First-principles data

compound	symmetry	system	method	remark	result
C	Fd-3m	P_{C}, in the growth that favours it most	r2SCAN with HSE06 band edges	further charges may be stable	defect formation energy at mid-gap 4.88 eV
Cs3Y(PO4)2	P21	F_{O}, site 2a at 0.43 0.32 0.99, in the growth that favours it most	r2SCAN with HSE06 band edges	-	defect formation energy at mid-gap 0.52 eV
AgTiTe3	P21/m	-	r2SCAN+rVV10	-	bare intraband plasma frequency ħω_p 2.83 eV; minimum Drude plasma frequency over polarization directions 2.12 eV; energy of the lowest plasmon mode 16.28 eV; localized surface plasmon resonance quality factor −ε1/ε2 at 633 nm 0.19; solar absorptance at zero transmittance 52 %; fraction of daylight transmitted by a 10-nm-thick film 47 %
Ba2Mn2AlF11	P32	-	r2SCAN+U	-	principal component of the electric field gradient at the aluminum site 1.49 ×10²¹ V/m²; asymmetry parameter of the electric field gradient at Al 0.39; size of the Al NMR quadrupolar coupling CQ 5.27 MHz; highest nuclear quadrupole resonance frequency of aluminum 1.54 MHz
Mo2Ni8Pd	C2/m	-	DFT (r2SCAN)	-	Mo-4d N(EF) per eV per Mo atom 0.96; Ni-3d N(EF) per eV per Ni atom 1.02; Pd-4d N(EF) per eV per Pd atom 0.59
CaAlO(BO3)	Ccc2	electrons	r2SCAN + SOC	-	900 K Seebeck coefficient when doped to 1e+18 carriers per cubic centimeter -556 uV/K; 900 K Seebeck coefficient when doped to 1e+19 carriers per cubic centimeter -358 uV/K; 900 K Seebeck coefficient when doped to 1e+20 carriers per cubic centimeter -173 uV/K
MnRhPt6	I4/mmm	-	v2-sregTM	-	D(E) averaged from about 0.4 eV below to about 0.4 eV above EF 1.116 states/eV per atom; highest spin magnetic moment among all atomic sites 3.906 μB
AgCu3Ga3	I4mm	-	hybrid DFT (HSE06)	-	ΔEf -0.04 eV atom⁻¹
Ba2Mg4ZnIn3	P-4m2	-	DFT (r2SCAN)	-	occupation n_5p per Ba atom 6.0; mean energy of the filled barium 5p states measured from the Fermi level -13.78 eV; occupation n_3d per Zn atom 10; mean energy of the filled zinc 3d states measured from the Fermi level -7.21 eV; occupation n_5s per In atom 1.7; mean energy of the filled indium 5s states measured from the Fermi level -5.36 eV
SrCa2O3	P-3m1	Br_{O} (next to 3 Ca and 3 Sr), 1 in 12	DFT (r2SCAN)	-	calculated maximum gap around the Fermi energy 3.608 eV; calculated E_LUMO − E_HOMO 0.000 eV
Rb3Ti4F16	P-4m2	-	DFT (r2SCAN)	-	density 3.27 g/cm³; decomposition energy (negative if stable) 5 meV/atom; E_coh per atom 5.07 eV atom⁻¹; DOS(EF) 0.15 per eV per atom
C2H6N4S	P-1	-	r2SCAN+rVV10	-	occupation n_3p per S atom 4.4; band center ε_3p − E_VBM of occupied S states -1.67 eV
ZnO2	Pa-3	+1% uniaxial strain along [110]	DD-PBE0	-	threshold energy for strong absorption (10 per micrometer) 5.311 eV; power reflection coefficient at 589 nm 8.396 %; index of refraction at 589 nm 1.816; optical constant k at λ = 589 nm 0.000; index of refraction at 193 nm 1.996; optical constant k at λ = 193 nm 0.272
ordered Hf0.5Zr0.5CoSb	Pm	-	DFT (r2SCAN)	-	shear modulus 88.6 GPa; E-modulus 222 GPa; Poisson ratio 0.25; density 9.48 g/cm³; bulk modulus B 149 GPa; A^U 0.16
Ni6PtSb	Fm-3m	-	DFT (r2SCAN)	-	imaginary dielectric function ε2 (interband only) at 0.5 eV 110; imaginary dielectric function ε2 (interband only) at 0.75 eV 63; imaginary dielectric function ε2 (interband only) at 1 eV 60; imaginary dielectric function ε2 (interband only) at 1.25 eV 56; imaginary dielectric function ε2 (interband only) at 1.5 eV 36; imaginary dielectric function ε2 (interband only) at 2 eV 18
Ba2SrSb2	P-3m1	at 300 K	r2SCAN+rVV10	-	phonon frequency below which 50% of the heat is carried 30 1/cm; phonon frequency below which 90% of the heat is carried 96 1/cm